NbVFe (space group Imma) by HSE06 -> elastic Debye temperature 434.8 K
monoclinic magnesium tetraphosphide (MgP4) (space group #14), (0 0 1) surface, terminated by a half-occupied layer of Mg over P by r²SCAN -> surface energy 1.06 J/m²
cubic ordered Mg0.75Zn0.25Te (space group #215), Zn vacancy (V_Zn) by r²SCAN+rVV10 with HSE06 band edges -> emission width at 300 K (electron capture at charge -1) 0.36 eV
monoclinic InGaSe3 (space group #12), free-standing 2D crystal, thickness 1 layer by EV93 -> surface ionization energy 5.92 eV
tetragonal La2MgIn8 (1 1 3) (space group #123), terminated by 2 In over LaIn by r²SCAN -> surface energy 0.66 J/m²
tetragonal ditantalum silicide (Ta2Si) (space group #140), uniaxially strained by -0.8% along [100] by r²SCAN -> density of states within about 0.2 eV of the Fermi level 0.499 states/eV per atom, energy relative to the unstrained cell 0.835 meV/atom, uniaxial stress, positive in tension -1.988 GPa
monoclinic RbKCd2Br6 (space group #15) by r²SCAN+rVV10 -> quadrupole coupling size (K) 1.15 MHz, highest NQR line (K) 0.577 MHz, field gradient Vzz (Cd) -10.2 ×10²¹ V/m², field gradient's asymmetry (Cd) 0.68
monoclinic BaP2S6 (space group #15) by r²SCAN+rVV10 -> mean Bader charge (Ba) 1.57 e, mean Bader charge (P) 1.69 e, mean Bader charge (S) -0.83 e